Computed values

[PBEsol] monoclinic HgPbZn3S3Te2 (Cm): harmonic average of the effective mass of holes over crystal directions = 0.325 mₑ
[TM] C20H28S4 (P-1): harmonic average of the effective mass of holes over crystal directions = 1.689 mₑ
[rVV10] rhombohedral PtN2O2 (R-3m) (remark: doubtful): harmonic average of the effective mass of holes over crystal directions = 3.405 mₑ
[TM] trigonal LaYSn2Sb2O12 (P31m), +2.25% biaxial strain in (0001), no Poisson relaxation (remark: doubtful): harmonic average of the effective mass of holes over crystal directions = 3.573 mₑ
[r2SCAN] tetragonal HgAg2SiS4 (I-42m) (remark: doubtful: two programs disagree under PBEsol): harmonic average of the effective mass of holes over crystal directions = 0.935 mₑ
[mBEEF] trigonal Zr2SnS2Se4 (P3m1): harmonic average of the effective mass of holes over crystal directions = 0.330 mₑ
[r2SCAN] BaPb4Te4S (Immm) (remark: doubtful): harmonic average of the effective mass of holes over crystal directions = 0.269 mₑ
[MGGAC] PoHgSe2 (C2/m): harmonic average of the effective mass of holes over crystal directions = 0.586 mₑ
[r2SCAN] tetragonal lithium metathioborate (LiBS2) (I-42d): harmonic average of the effective mass of holes over crystal directions = 0.495 mₑ, median optical transition energy = 7.288 eV
[r2SCAN+D3(BJ)] S (C2221) (remark: doubtful: it relaxed to a cell whose proportions differ from the given one's by over 8%): harmonic average of the effective mass of holes over crystal directions = 0.869 mₑ, GH = 7.28 GPa, Young's modulus (Voigt–Reuss–Hill average) = 18.01 GPa, Poisson's ratio from the Hill-averaged bulk and shear moduli = 0.237 [expt.: S (Fddd): Young's modulus = 19.5 GPa; S (amorphous, glassy): shear modulus = 2.1 GPa (273 K), Poisson's ratio = 0.379 (273 K)]
[PBEsol] rhombohedral Be2Cd2HgTe5 (R3m): harmonic average of the effective mass of holes over crystal directions = 0.161 mₑ, GH = 18.23 GPa, Young's modulus (Voigt–Reuss–Hill average) = 48.30 GPa, elastic constant C11 = 67.79 GPa, elastic constant C12 = 30.06 GPa
[TM] trigonal CsPtO6I (P312) (remark: doubtful): harmonic average of the effective mass of holes over crystal directions = 9.005 mₑ
[GLLB-SC] Mg2Hg2SSe3 (P3m1): harmonic average of the effective mass of holes over crystal directions = 0.249 mₑ
[PBEsol] CuBS2 (I-42d), +1.6% biaxial strain in the (100) plane, other dimensions held: harmonic average of the effective mass of holes over crystal directions = 0.626 mₑ, energy relative to the unstrained structure = 5.702 meV/atom, average in-plane stress (tensile positive) = 4.219 GPa
[r2SCAN] cubic CsRbKP (F-43m): harmonic average of the effective mass of holes over crystal directions = 0.980 mₑ
[rMS-RPBEl] Mg4SnSiO8 (F-43m) (remark: doubtful): harmonic average of the effective mass of holes over crystal directions = 3.558 mₑ
[PBEsol] BeCdSSe (Pmm2): harmonic average of the effective mass of holes over crystal directions = 0.336 mₑ, GH = 29.10 GPa, Young's modulus (Voigt–Reuss–Hill average) = 76.62 GPa, Poisson's ratio from the Hill-averaged bulk and shear moduli = 0.316, polycrystalline P-wave velocity = 4.788 km s⁻¹
[r2SCAN+rVV10] rhombohedral Ge6TiTe8 (R-3): harmonic average of the effective mass of holes over crystal directions = 0.416 mₑ
[r2SCAN] orthorhombic BaPbTi2O6 (Amm2) (remark: doubtful): harmonic average of the effective mass of holes over crystal directions = 1.276 mₑ
[PBEsol] tetragonal Au2AlBSe4 (I-4), cell parameters taken from Ag2AlBSe4 (remark: doubtful: the gap is so narrow that the bands may be inverted): harmonic average of the effective mass of holes over crystal directions = 0.617 mₑ
[LDA] orthorhombic Ra3SrSe4 (Cmmm) (remark: doubtful): harmonic average of the effective mass of holes over crystal directions = 0.533 mₑ
[r2SCAN+rVV10] rhombohedral Rb2MnHgCl6 (R-3) (remark: not the ground state; doubtful): harmonic average of the effective mass of holes over crystal directions = 0.639 mₑ
[optB88-vdW] trigonal lithium hexafluorotitanate (Li2TiF6) (P-31m): harmonic average of the effective mass of holes over crystal directions = 2.167 mₑ
[mTASK] rhombohedral NaYIn2I6 (R3): harmonic average of the effective mass of holes over crystal directions = 1.551 mₑ
[r2SCAN+D3(BJ)-ATM] tetragonal LuAg2GaS4 (I-4): harmonic average of the effective mass of holes over crystal directions = 2.121 mₑ
[SOGGA11] monoclinic C10H6O6 (C2/c), pressure: 4.5 GPa: harmonic average of the effective mass of holes over crystal directions = 2.140 mₑ
[PBEsol] rhombohedral Mg4SnSe5 (R-3m): harmonic average of the effective mass of holes over crystal directions = 0.608 mₑ
[MS-PBEl] monoclinic C4H9Cl2F3O3PSeSb (P21/c): harmonic average of the effective mass of holes over crystal directions = 3.350 mₑ
[r2SCAN] B-Ta2O5 (C2/c), +2% biaxial strain in the (100) plane, other dimensions held: harmonic average of the effective mass of holes over crystal directions = 4.167 mₑ, energy relative to the unstrained structure = 9.320 meV/atom, average in-plane stress (tensile positive) = 6.404 GPa
[GLLB-SC] tetragonal lead molybdate (PbMoO4) (I41/a), pressure: 16 GPa: harmonic average of the effective mass of holes over crystal directions = 1.101 mₑ
[r2SCAN] trigonal Pb3SrTa2O9 (P-3m1) (remark: doubtful): harmonic average of the effective mass of holes over crystal directions = 2.523 mₑ
[LDA] CaCdBr2 (R-3m): harmonic average of the effective mass of holes over crystal directions = 0.886 mₑ, GH = 6.72 GPa, Young's modulus (Voigt–Reuss–Hill average) = 17.34 GPa, elastic constant C11 = 29.64 GPa, elastic constant C12 = 7.26 GPa